Calculations on electrons in AgRh(SO4)2 (space group C2/m) with HSE06 + SOC yield a maximum S²σ/τ at room temperature of 25 ×10¹⁰ W/(m K² s), a maximum S²σ/τ at 600 K of 41 ×10¹⁰ W/(m K² s) and a maximum S²σ/τ at 900 K of 47 ×10¹⁰ W/(m K² s).